Calculated properties

cubic Ti3Si [Pm-3m, #221] by DFT (PBE) => density 4.55 g/cm^3, decomposition energy (negative if stable) 83 meV atom⁻¹, cohesive energy 5.53 eV/atom, Fermi-level density of states 1.07 per eV per atom
trigonal NaCu3S3 [P-31m, #162] by r2SCAN meta-GGA => density 4.09 g/cm^3, decomposition energy (negative if stable) 29 meV atom⁻¹, cohesive energy 3.60 eV/atom, Fermi-level density of states 0.79 per eV per atom